DFT results

BaSrZrS4 (I4mm) | PBEsol | cell volume: 367.6 Å³ | number of atoms in the cell: 14 | volume per atom: 26.26 Å³
Hf2Zr2C3N (R-3m, no. 166) | PBEsol | cell volume (hexagonal axes, Z = 3): 294.4 Å³ | volume per atom: 12.27 Å³
BaCaZn2Pb2 (P-3m1, no. 164) | PBEsol | cell volume (6 atoms): 164.8 Å³
corundum-type Ga2O3 | r2SCAN+rVV10 | cell volume (hexagonal axes): 287.4 Å³ | number of formula units Z: 6
VAgGa (P4/nmm, no. 129) | r²SCAN | cell volume: 90.86 Å³ | number of atoms in the cell: 6 | volume per atom: 15.14 Å³
ZrW (Fd-3m, no. 227) | OFR2 | cell volume: 289.6 Å³ | number of atoms in the cell: 16
Cd3MgS2Se2 (P3m1, no. 156) | PBEsol | cell volume (8 atoms): 207.1 Å³
MgCd2S3 (Cmc21, no. 36) | r²SCAN | cell volume: 586.8 Å³ | number of atoms in the cell: 24
Ca3Au (Pnma, no. 62) | PBEsol | cell volume: 505.9 Å³ | number of atoms in the cell: 16
HfPt6In (P4/mmm, no. 123) | r²SCAN | cell volume: 129.0 Å³ | number of formula units Z: 1
Zn2Hg4S3Te3 (P3m1) | Stillinger-Weber (force field) | cell volume (Z = 1): 320.8 Å³ | volume per atom: 26.73 Å³
ScTe (P-6m2, no. 187) | r2SCAN+rVV10 | cell volume: 50.58 Å³ | number of atoms in the cell: 2 | volume per atom: 25.29 Å³